Simulation summary

When MgNiIn intermetallic (space group I4mm, No. 107) is calculated with PBEsol+DMFT, the electronic heat capacity coefficient γ is 3.153 mJ/(mol K²).

We ran r²SCAN, quasi-harmonic to first order, at constant pressure, with the electrons' part, if any on Na5Ca4(AsO4)4F (space group I-4, No. 82) and found that its heat capacity at constant pressure at 300 K by r2SCAN is 603 J/(mol K).

When Ga2GeTe4 (space group I-42m) is calculated with r²SCAN+rVV10, the energy above hull is 132 meV/atom, the cohesive energy is 3.04 eV/atom, the states at Fermi level is 0.09 per eV per atom, the unenhanced Sommerfeld coefficient is 1.47 mJ/(mol K²), the density is 5.26 g/cm³ and the formation energy with spin-orbit coupling is -0.155 eV/atom.

When the barium nickel arsenide Ba2NiAs2 (space group C2/m, No. 12) is calculated with r²SCAN+rVV10, the energy above hull is 85 meV/atom, the cohesive energy is 4.10 eV/atom, the states at Fermi level is 0.63 per eV per atom, the unenhanced Sommerfeld coefficient is 7.40 mJ/(mol K²) and the density is 5.91 g/cm³.

When copper carbodiimide (CuCN2) (space group Cmcm, No. 63) is calculated with PBEsol+DMFT, the electronic heat capacity coefficient γ is 3.044 mJ/(mol K²).

We ran DFT (r2SCAN) on ZrGe2 (space group Cmcm) and found that its specific heat at 300 K is 0.305 J/(g K) and its electrons part of heat capacity is 0.6 J/(mol K).

We ran DFT (r2SCAN) on the sodium neodymium ruthenium oxide NaNd2RuO6 (space group P21/c, No. 14) and found that its vibrational entropy (50 K) is 16 J/(mol K), its vibrational entropy (100 K) is 56 J/(mol K), its vibrational entropy (200 K) is 141 J/(mol K), its vibrational entropy (298 K) is 213 J/(mol K), its vibrational entropy (600 K) is 366 J/(mol K) and its vibrational entropy (1000 K) is 489 J/(mol K).

We ran PBEsol+DMFT on MgScTiCSn (space group Pmmm) (+1.5% uniaxial strain along [010]) and found that its electronic heat capacity coefficient γ is 9.125 mJ/(mol K²).